DFT results

When a monoclinic Zn2V2O7 (021)/trigonal SnS2 (0001) heterostructure is calculated with r2SCAN+rVV10 with HSE06 band edges, the Ev(Zn2V2O7) - Ev(SnS2) is -1.41 eV and the Ec(Zn2V2O7) - Ec(SnS2) is -0.243 eV.
We ran hybrid DFT (HSE06) on CdTe (P6422) and found that its formation energy per atom is -0.47 eV atom⁻¹. In the lab, CdTe (cubic, F-43m) shows a formation enthalpy of -100.8 kJ/mol (298 K).
When N11P6Rb3 (P4132) is calculated with DFT (r2SCAN), the energy above the convex hull is 0.0 meV/atom, the atomisation energy per atom is 4.53 eV atom⁻¹ and the mass per unit volume is 3.40 g/cm³.
We ran DFT (r2SCAN) on HfTiZr (P63/mmc) and found that its plasma frequency is 2.99 eV, its vF,rms is 3.11 ×10⁵ m/s and its ρ0λ product is 18.4 ×10⁻¹⁶ Ω m².